rev-vdW-DF2 predicts that orthorhombic N (space group Immm) has a median photon energy hν for optical transitions of 10.80 eV.
r2SCAN-L predicts that cubic antiperovskite Ca3GeO (space group Pm-3m) (pressure: 1 GPa) has a median photon energy hν for optical transitions of 2.224 eV.